Compound  Space group  Method  Real permittivity ε′ at 633 nm  Dielectric loss factor ε″ at 633 nm wavelength
ScPd5Zn2  I4/mmm  r²SCAN  3.8  22
Mg4NiPt2  R-3m, no. 166  r²SCAN  -8.2  12
La4IrIn3  P4/mmm, no. 123  r²SCAN  -2.7  21
Y2TiPd9  P4/mmm, no. 123  r²SCAN  2.9  28
LaYGa2  P4/mmm, no. 123  r²SCAN  -3.5  30
SrAlBi  Pnma, no. 62  r²SCAN+rVV10  12  19
LaAgAl  P-62m, no. 189  r²SCAN  -2.7  22
Pt3Ge2Si2  C2/m  r²SCAN  2.1  22